Task: estimate the r2SCAN result for CeLi8O6 (R-3, rhombohedral).
Answer: pressure coefficient of the band gap dE_g/dP 26.0 meV/GPa, theoretical V(dE_g/dV) -2.21 eV, theoretical aV (lowest direct gap) -2.21 eV and bulk modulus under hydrostatic loading 84.7 GPa